Computed values

optB86b-vdW run on copper cadmium iodide (CuCdI3) [R-3m] finished: unit cell volume (hexagonal axes) = 958.8 Å³, number of formula units Z = 6, volume per atom = 31.96 Å³
DFT-r2SCAN run on In3GaBAs5 [Cm] finished: cell volume V = 477.4 Å³, number of atoms in the cell = 20